Calculated properties

Crystal  Symmetry  Method  L* (CIELAB colour)  CIELAB a* (+ red, − green)  Yellowness (b*)  C* (CIELAB color)
Y4Au3Sn  Pmm2  DFT (r2SCAN)  76  -2  7  7
Ca2Au2AsP  P-6m2  DFT (r2SCAN)  75  -2  4  5
CaV2Ru3  P4/mmm  DFT (r2SCAN)  83  -1  0.00  1
TaWS4  Cmm2  r2SCAN+rVV10  62  -3  -6  7
YScSeS  R3m  DFT (r2SCAN)  76  6  27  27
Cu4AgZn8  I4/mmm  DFT (r2SCAN)  89  1  0.00  1
Zr8Pd3Au  P4/mmm  DFT (r2SCAN)  82  2  1  2
CaAg6Al6  Immm  DFT (r2SCAN)  86  1  1  1
Y2SiP  Cmcm  DFT (r2SCAN)  67  -1  -3  4
Nb2C  P-3m1  DFT (r2SCAN)  77  0.00  2  2
HoBe13  Fm-3c  DFT (r2SCAN)  75  -1  4  4
Ca3Au4Ga7  C2/m  DFT (r2SCAN)  87  -1  4  4
PtAu2Sn8  C2/m  DFT (r2SCAN)  90  1  0.00  1
Li3Sc2HfS6  C2/m  DFT (r2SCAN)  50  0.00  -10  10
Ba3MgGa4  Pmmn  DFT (r2SCAN)  79  -1  3  3
V2Ru3Rh3  Pmmm  DFT (r2SCAN)  89  -1  -1  2